DFT results

InGa3Se4 (P3m1) | r2SCAN+D3(BJ) | volume of the unit cell: 205.5 Å³ | number of formula units Z: 1 | volume per atom: 25.68 Å³
CsPbBrCl2 (#31) | PBEsol | unit-cell volume (20 atoms): 678.1 Å³
anti-Ruddlesden-Popper Sr4P2O (I4/mmm) | r2SCAN+rVV10 | conventional cell volume: 364.8 Å³ | number of atoms in the cell: 14
LaY2In6 (#191) | PET-OMAD-S (machine-learned potential) | cell volume V (9 atoms): 226.2 Å³
InBPSb (#156) | PBEsol | volume of the unit cell: 85.87 Å³ | number of formula units Z: 1 | volume per atom: 21.47 Å³
Ti2CuAl3 (#6) | HSE06 | conventional cell volume: 92.59 Å³ | number of atoms in the cell: 6
MnFeCo2Ni4 (C2/m) | MEAM (force field) | volume of the conventional unit cell (16 atoms): 180.2 Å³
RbHgAsCl6 (#149) | r2SCAN+rVV10 | unit cell volume: 276.0 Å³ | number of atoms in the cell: 9 | volume per atom: 30.67 Å³
Rb2Ni(CO3)2 (#166) | r2SCAN+U | cell volume (hexagonal axes, 33 atoms): 428.0 Å³ | volume per atom: 12.97 Å³
Ca2Gd4Al7Si3O23N (#5) | r2SCAN | cell volume (160 atoms): 1741 Å³
Zn2Sn2AsBiSb2 (#5) | SevenNet-l3i5 (machine-learned potential) | cell volume: 507.2 Å³ | number of atoms in the cell: 16
NaGeAsO5 (#1) | r2SCAN | unit cell volume: 176.2 Å³ | number of formula units Z: 2
TlSnF3 (#9) | r2SCAN+rVV10 | unit cell volume (20 atoms): 380.6 Å³
GeHfO4 (#4) | PBE | cell volume V: 306.9 Å³ | number of formula units Z: 2
MoNiRu (#187) | SCAN+rVV10 | unit cell volume (3 atoms): 39.66 Å³
Zr2ZnN (Cmcm) | PET-MAD-S 1.6 (machine-learned potential) | unit cell volume: 248.9 Å³ | number of atoms in the cell: 16
Rh3Zn2In (#123) | r2SCAN | unit-cell volume: 85.98 Å³ | number of formula units Z: 1 | volume per atom: 14.33 Å³
MgSnS2 (#25) | MACE-MPA-0 (machine-learned potential) | unit cell volume: 260.9 Å³ | number of atoms in the cell: 12
WP (#187) | r2SCAN | unit-cell volume (Z = 1): 28.82 Å³ | volume per atom: 14.41 Å³
AuAg (#187) | EAM (force field) | unit-cell volume (2 atoms): 33.69 Å³
Sb2Se2S (Pnma) | r2SCAN+rVV10 | volume of the conventional unit cell: 527.0 Å³ | number of formula units Z: 4 | volume per atom: 26.35 Å³
Sn3SiGe4 (#156) | PET-OMAD-S+D3(BJ) (machine-learned potential) | volume of the unit cell: 206.6 Å³ | number of formula units Z: 1
Ti2GeN (#194) | r2SCAN | volume of the conventional unit cell: 102.6 Å³ | number of formula units Z: 2 | volume per atom: 12.83 Å³
LaLuCo2Si2 (Imma) | PBEsol | unit cell volume (Z = 4): 423.7 Å³